Simulation summary

Q: What does r2SCAN+D3(BJ)-ATM give for Rb<sub>2</sub>YScS<sub>4</sub> (11-20) [P-3m1] (3.9 Å slab)?
A: The conduction band minimum below the vacuum level is 2.1 eV.